At the HSE06+SOC level, valence-band holes in NaAlGe (space group P4/nmm) shows a thermopower at 900 K for a doping level of 1e+18 cm⁻³ of 53 μV K⁻¹, a thermopower at 900 K for a doping level of 1e+19 cm⁻³ of 54 μV K⁻¹, a thermopower at 900 K for a doping level of 1e+20 cm⁻³ of 63 μV K⁻¹ and a thermopower at 900 K for a doping level of 1e+21 cm⁻³ of 72 μV K⁻¹.

At the r²SCAN+SOC level, electron transport in Bi₇Ta₃O₁₈ (space group P1) shows a thermopower at 900 K for a doping level of 1e+18 cm⁻³ of -671 μV K⁻¹, a thermopower at 900 K for a doping level of 1e+19 cm⁻³ of -473 μV K⁻¹, a thermopower at 900 K for a doping level of 1e+20 cm⁻³ of -276 μV K⁻¹ and a thermopower at 900 K for a doping level of 1e+21 cm⁻³ of -91 μV K⁻¹.

At the r²SCAN+SOC level, valence-band holes in Mg₂HgZn₂Se₅ (space group I4̄m2) shows a thermopower at 900 K for a doping level of 1e+18 cm⁻³ of 698 μV K⁻¹, a thermopower at 900 K for a doping level of 1e+19 cm⁻³ of 500 μV K⁻¹, a thermopower at 900 K for a doping level of 1e+20 cm⁻³ of 304 μV K⁻¹ and a thermopower at 900 K for a doping level of 1e+21 cm⁻³ of 121 μV K⁻¹.

At the r²SCAN+SOC level, electron transport in wurtzite beryllium monosulfide shows a thermopower at 900 K for a doping level of 1e+18 cm⁻³ of -610 μV K⁻¹, a thermopower at 900 K for a doping level of 1e+19 cm⁻³ of -413 μV K⁻¹, a thermopower at 900 K for a doping level of 1e+20 cm⁻³ of -231 μV K⁻¹ and a thermopower at 900 K for a doping level of 1e+21 cm⁻³ of -143 μV K⁻¹.